DFT results

With DFT (PBEsol), we obtain for Rb2TeCl3Br3 (space group R3m, rhombohedral) a unit cell volume (hexagonal axes) of 866.4 Å³ and a number of atoms in the cell of 27.
Calculations on Ag2SiSe3 (space group Imm2) with DFT-LDA yield a unit cell volume of 282.0 Å³, a number of atoms in the cell of 12 and a volume per atom of 23.50 Å³.
With r2SCAN meta-GGA, we obtain for TlMn2SbTe (space group I4mm, tetragonal) a unit cell volume (Z = 2) of 290.0 Å³.
With r2SCAN meta-GGA, we obtain for SrZn3O4 (strontium zinc oxide) (space group P6_3mc, hexagonal) a unit cell volume (Z = 2) of 219.7 Å³.